Computed values

cubic MgCr5Se8 [F-43m] was studied in DFT-LDA, where its conventional cell volume (Z = 4) equals 1125 Å³ and its volume per atom equals 20.10 Å³.
monoclinic La8Co3Rh2 [C2/m] was studied in r2SCAN meta-GGA, where its conventional cell volume (26 atoms) equals 755.6 Å³.
Within DFT (PBEsol), tetragonal BaZn2Sb [P4mm] is found to have a conventional cell volume (4 atoms) of 111.2 Å³.
trigonal Si2Sb3 [P-3m1] was studied in r2SCAN+rVV10, where its conventional cell volume (Z = 16) equals 2158 Å³.